First-principles data

DFT (r2SCAN) predicts that Ag2GeO3 (P212121) has a molar heat capacity at constant volume at 50 K of 40.2 J/(mol K), a molar heat capacity at constant volume at 100 K of 70.8 J/(mol K), a molar heat capacity at constant volume at 200 K of 103.8 J/(mol K), a molar heat capacity at constant volume at 298 K of 120.6 J/(mol K), a molar heat capacity at constant volume at 600 K of 140.4 J/(mol K) and a molar heat capacity at constant volume at 1000 K of 145.8 J/(mol K).

PBEsol+DMFT gives platinum palladium silicide (Pt₆Pd₅Si) (Cmmm, no. 65) a Sommerfeld coefficient γ of 32.71 mJ/(mol K²).

DFT (r2SCAN) predicts that V2Si (Pnma) has an energy above hull (E_hull) of 40 meV atom⁻¹, a cohesive energy of 5.21 eV atom⁻¹, an electronic density of states at the Fermi level N(E_F) of 0.25 per eV per atom, a γ_band of 1.77 mJ/(mol K²) and a crystal density of 5.41 g cm⁻³. As measured, V2Si (phase not stated) has a density of 5.48 g/cm³ (288 to 298 K).

DFT (r2SCAN) gives Ti₂Nb₃Al₄ intermetallic (C2/m, no. 12) an energy above hull (E_hull) of 39 meV atom⁻¹, a cohesive energy of 5.15 eV atom⁻¹, an electronic density of states at the Fermi level N(E_F) of 0.52 per eV per atom, a γ_band of 11.07 mJ/(mol K²) and a crystal density of 5.36 g cm⁻³.

PBEsol+DMFT gives Ti₂SSeTe₂ (P3m1, no. 156) a Sommerfeld coefficient γ of 7.110 mJ/(mol K²).

DFT (r2SCAN) gives Ti3Mo2Zn (Cmmm) an energy above hull (E_hull) of 23 meV atom⁻¹, a cohesive energy of 4.62 eV atom⁻¹, an electronic density of states at the Fermi level N(E_F) of 0.83 per eV per atom, a γ_band of 11.76 mJ/(mol K²) and a crystal density of 7.12 g cm⁻³.

PBEsol+DMFT predicts that 1T-vanadium disulfide (VS2) (+2.4% uniaxial strain parallel to [112̄0]) has a Sommerfeld coefficient γ of 11.583 mJ/(mol K²).

DFT (r2SCAN) gives Rh₆IrZn intermetallic (P4/mmm, no. 123) an energy above hull (E_hull) of 19 meV atom⁻¹, a cohesive energy of 5.26 eV atom⁻¹, an electronic density of states at the Fermi level N(E_F) of 0.84 per eV per atom, a γ_band of 15.92 mJ/(mol K²), a crystal density of 13.21 g cm⁻³ and a DFT+SOC formation energy of -0.105 eV atom⁻¹.